First-principles data

HSE06 hybrid DFT run on tetragonal Li2ZnTiO4 (space group I-4) finished: calculated band gap = 5.91 eV
r²SCAN+D4 run on monoclinic AlH2Cl (space group C2/m) finished: volume = 20.9 Å³ per atom
r2SCAN meta-GGA run on SnP3 (space group R-3m) finished: density = 4.13 g/cm³, energy above competing phases = 5 meV/atom, states at Fermi level = 0.21 per eV per atom; vs observed: density = 4.1 g/cm³ (273 K)
GGA-PBEsol run on ZrMoN2 (space group P-6m2) finished: volume = 10.7 Å³ per atom